formula & space group & case & method & Seebeck coefficient at 600 K (doping 1e+18 per cm³) [μV/K] & Seebeck coefficient at 600 K (doping 1e+19 per cm³) [μV/K] & Seebeck coefficient at 600 K (doping 1e+20 per cm³) [μV/K] \\
\hline
monoclinic CaF8In2 & C2/m & electrons & r2SCAN + SOC & -514 & -318 & -140 \\